Calculated properties

r²SCAN gives BaCaZnF6 [Imma] an electron mass (along a) of 0.50 m_e, an electron mass (along c) of 0.55 m_e and an electron mass (along b) of 0.60 m_e.
HSE gives F on O's site next to interstitial F in InGaZnO4 [P2/m] (an ordered alloy) a transition level above valence band (+2/+1) of 0.09 eV, a transition level below conduction band (+2/+1) of 2.90 eV, a transition level above valence band (+1/0) of 0.48 eV and a transition level below conduction band (+1/0) of 2.51 eV.
r2SCAN+rVV10 gives defect chalcopyrite mercury gallium telluride (at 600 K) a lattice thermal conductivity within one 100 nm grain (a) of 0.62 W/(m K), a lattice thermal conductivity within one 100 nm grain (b) of 0.62 W/(m K) and a lattice thermal conductivity within one 100 nm grain (c) of 0.60 W/(m K).
r²SCAN predicts that Nb2CuLaO7Cl [Pbam] has a net moment of 0.00 μB per atom.
r²SCAN predicts that V2GaMn2Se8 [Imm2] has a mean Bader basin volume (Mn) of 10.9 Å³, a mean Bader basin volume (Ga) of 15.2 Å³, a mean Bader basin volume (V) of 10.5 Å³ and a mean Bader basin volume (Se) of 28.5 Å³.
r²SCAN predicts that CdBeSi2P4 [I-4] has a field gradient Vzz (P) of -5.63 ×10²¹ V/m² and a field gradient's asymmetry (P) of 0.98.
r²SCAN gives Pt2Ni8Sb [C2/m] a site moments (Pt) of 0.29 μB.
GGA-PBEsol predicts that Ti5ZrN6 [P-3m1] has a bulk modulus of 292 GPa.
r2SCAN with HSE06 band edges predicts that a sulfur vacancy in stannite-type HgCu2GeS4 (in the growth that favours it most) has a formation energy with Fermi level in mid gap of 1.03 eV.
r2SCAN + spin-orbit coupling gives C9H11AlO2Se [P-1] a valence spin splitting of 0.00 meV, a valence spin splitting coefficient α of 0.00 eV Å, a conduction spin splitting of 0.00 meV and a conduction spin splitting coefficient α of 0.00 eV Å.
r²SCAN gives Sc2Fe3Ru [P63/mmc] a nearest neighbours (Fe–Fe) of 2.46 Å, a nearest neighbours (Fe–Ru) of 2.56 Å and a nearest neighbours (Sc–Ru) of 2.93 Å.
PBEsol+D3 gives CdNaCsSe2 [I-4m2] (on the lattice of CsNaCdS2) a calculated smallest direct gap of 1.427 eV.